Calculated properties

Compound, Symmetry, Functional, D_calc [g/cm3], E_coh per atom [eV atom⁻¹], D(EF) [per eV per atom]
rubidium manganese arsenide Rb3Mn6As5, P4mm, r2SCAN+rVV10, 4.82, 3.32, 0.35